Within r2SCAN, Mo4O11 in Pnma is found to have an energy above the convex hull of 0.0 meV atom⁻¹, an E_coh of 5.69 eV per atom, a total DOS at the Fermi energy of 0.11 per eV per atom, a band value of the electronic specific heat coefficient of 4.1 mJ/(mol K²) and a theoretical density of 4.07 g cm⁻³. As measured, Mo4O11 (γ) has a Sommerfeld coefficient of 2.59 mJ/(mol K²) (low-temperature specific heat).

Within r²SCAN+U, VP2O7 in C2/c is found to have a lattice vibrational entropy at 50 K of 9 J/(mol K), a lattice vibrational entropy at 100 K of 34 J/(mol K), a lattice vibrational entropy at 200 K of 94 J/(mol K), a lattice vibrational entropy at 298 K of 149 J/(mol K), a lattice vibrational entropy at 600 K of 278 J/(mol K) and a lattice vibrational entropy at 1000 K of 391 J/(mol K).

copper nickel fluoride (CuNiF5) in P-1 was studied in r²SCAN+U, where its energy above the convex hull equals 76 meV atom⁻¹, its total DOS at the Fermi energy equals 0.16 per eV per atom, its band value of the electronic specific heat coefficient equals 2.59 mJ/(mol K²) and its theoretical density equals 4.39 g cm⁻³.

the intermetallic RhCo(100) surface in I4_1/amd (5.4 Å thick layer) was studied in PBEsol+DMFT, where its coefficient of the T-linear term in the electronic heat capacity equals 30.48 mJ/(mol K²).